Simulation summary

Crystal & Symmetry & experimental value & Theory & Axial thermal expansivity (1/a)(da/dT) at 300 K [ppm/K] & b-axis CTE at 300 K [ppm/K] & Coefficient of thermal expansion (CTE) in the c direction at 300 K [ppm/K] \\
\hline
kesterite Cu2ZnGeS4 & #82 & - & r2SCAN & 11.3 & 11.3 & 7.5 \\
orthorhombic Sc2Se3 & #70 & - & r2SCAN & 11.8 & 13.0 & 11.4 \\
tetragonal YBi2Cu2O4Se2 & #139 & - & r2SCAN+rVV10 & 12.9 & 12.9 & 11.4 \\
tetragonal Sr2Ti2As2OF2 & #139 & - & r2SCAN & 9.6 & 9.6 & 13.2 \\
clinoenstatite (MgSiO3) & P21/c & linear thermal expansion coefficient = 13.5 10⁻⁶/K (clinoenstatite, mean up to 1000 C, approximate) & r2SCAN & 4.6 & 11.1 & 8.2 \\
tetragonal CuAlTe2 & #122 & linear thermal expansion coefficient = 9.13 10⁻⁶/K (chalcopyrite, powder, 298 K, average over directions, (2a+c)/3, X-ray diffraction), linear thermal expansion coefficient = 5.67 10⁻⁶/K (chalcopyrite, powder, along c, 298 K, X-ray diffraction) & r2SCAN+rVV10 & 8.6 & 8.6 & 6.9 \\
YSi2 & P6/mmm & YSi2 (phase not stated): linear thermal expansion coefficient = 7.8 10⁻⁶/K & r2SCAN & 21.0 & 21.0 & 24.0 \\
Zr3O & R-3c & - & r2SCAN & 5.9 & 5.9 & 8.6 \\